DFT results

compound; symmetry; case; method; remark; result
Cs2KTiF6; I4/mmm; -; r²SCAN; -; formation energy -3.4 eV/atom
MnNiLi2O4; P2/m; -; r2SCAN+U; -; total magnetic moment per atom 0.0 μB/atom
Mn3As2; Pn-3m; -; r2SCAN, averaged at 300 K; -; direction-averaged hole mass 1.34 m₀
BiPbO2Cl; Cmcm; -; HSE06, of the electrons alone, at long wavelengths; -; "birefringence magnitude 0.117; optical refractive index 2.220"
IrEuGe; Pnma; -; r²SCAN; -; total magnetic moment per atom 0.0 μB/atom
VMgLa2O6; R-3; -; r2SCAN+U; -; calculated min. direct gap 1.30 eV
cubic Laves phase Ir2Sr; -; under biaxial strain of -3% in the (001) plane; LDA; -; density of states within about 0.2 eV of the Fermi energy 1.022 states/eV per atom
HfMnO3; R3c; double counting: following, kelvin: 600; PBEsol+DMFT at 600 K, paramagnetic; -; "energy gap from paramagnetic DMFT 4.6 eV; largest persistent on-site moment along one axis in the paramagnetic DMFT solution 4.8 μ_B; largest instantaneous local magnetic moment along one axis from DMFT 4.85 μ_B"
GaSe; P-6m2; 2D form, 4 layers thick; PET-OMAD-S+D3(BJ) (machine-learned potential); -; cleavage energy 0.5 J m⁻²
SnPd2Lu2; P4/mbm; -; r²SCAN; -; volume per atom 21 Å³/atom
Sb2SeTe2; R3m; sheet, 3 layers; PET-OMAD-S+D3(BJ) (machine-learned potential); -; cleavage energy 0.8 J m⁻²
LiBaInAs2; Cccm; -; HSE; -; calculated energy band gap 0.6 eV
wurtzite BeO; P63mc; -; r²SCAN; -; direction-averaged hole mass m_h (harmonic mean) 1.045 m₀
Mo3W; P4/mmm; -; PET-OMat-S (machine-learned potential); -; volume per atom 16 Å³/atom
AlTi2N MAX phase; -; -; r²SCAN; -; volume per atom 13 Å³/atom
Co6WTi; P-6m2; -; r²SCAN; -; calculated energy band gap 0.0 eV
SnZrSrBaO6; P4mm; (1,1) superlattice; rigid-ion Morse (force field); -; "G_H 97.41 GPa; VRH Young's modulus 244.8 GPa; maximum phonon frequency at Γ (simulation cell) 882.1 cm^-1; Poisson's ratio (Hill) 0.256; longitudinal wave speed c_L in a polycrystal 6.918 km/s; polycrystalline shear wave velocity 3.960 km/s"
ZrTi2Ru; P4/mmm; -; r²SCAN; -; volume per atom 17 Å³/atom
HgMgS2; P-4m2; uniaxial [001] strain of -2%; PBE0; -; calculated energy band gap 2.9 eV
Y3Mg3Al2Si; P-62m; -; r²SCAN; -; "G 44 GPa; Young's modulus 107 GPa"
Cu2LaSi2; I4/mmm; -; GGA-PBEsol; -; "phonon resistivity ρ_ph perpendicular to c at room temperature 12.03 uOhm cm; c-axis electron-phonon resistivity at room temperature 11.58 uOhm cm; total EPC strength λ 0.249; electronic mean free path at room temperature 13.92 nm"
CoCu2AgAu7O2; R3m; -; r2SCAN+rVV10; -; calculated energy band gap 0.0 eV
Zn2CdS3; P3m1; -; HSE; -; calculated energy band gap 2.7 eV
SrAg2Se2; P-3m1; -; HSE; -; calculated energy band gap 1.5 eV
tsumoite (BiTe); -; wavelength: 250, thickness: 10; GGA-PBEsol; only rough, in a semimetal; intermediate principal plasma energy normalized to the largest 1
TiLiCl3; F222; -; a study of an altermagnet's splitting in HSE06 (with r2SCAN+U+rVV10's k-mesh correction); from a coarse k-mesh; HSE06 mean altermagnetic band splitting 0.007 eV
Ga4Au3Pd3Sr2; P6/mmm; -; r²SCAN; -; "ρ_calc 9.61 g/cc; E_compound − E_competing phases 66 meV per atom; density of states at the Fermi level 0.43 per eV per atom"
BaLiP; P-62m; +2.4% (0001) biaxial strain, out-of-plane dimension fixed; GGA-PBEsol; doubtful; ε(0) 29
BaGa4; I4/mmm; -; r²SCAN; -; calculated energy band gap 0.0 eV
Sb(OH)F2; Cc; -; r²SCAN; -; volume per atom 14 Å³/atom
CrVH3; Cm; -; r²SCAN; -; "ρ_calc 4.87 g/cc; crystal binding energy relative to isolated atoms 3.13 eV/atom; density of states at the Fermi level 0.11 per eV per atom"
rock-salt BaS; Fm-3m; at a pressure of 0.5 GPa; LDA; -; "Poisson's ratio (Hill) 0.277; longitudinal wave speed c_L in a polycrystal 4.447 km/s; polycrystalline shear wave velocity 2.471 km/s; elastic Debye temperature θ_D 261.6 K"